DFT (PBEsol) gives PbBi2TiO6 (R3, No. 146) a cell volume V (hexagonal axes) of 446.8 Å³ and a number of atoms in the cell of 30.

PET-OMat-S (machine-learned potential) predicts that LiAgAl2Sn2Se8 (Imm2) has a volume of the conventional unit cell of 681.2 Å³ and a number of atoms in the cell of 28.

DFT (PBEsol) gives HfTiSn (I4mm) a volume of the conventional unit cell of 117.0 Å³ and a number of formula units Z of 2.

MACE-MPA-0 (machine-learned potential) predicts that Ga5AlAs4Sb2 (Pmm2, No. 25) has a unit cell volume of 306.0 Å³ and a number of formula units Z of 1.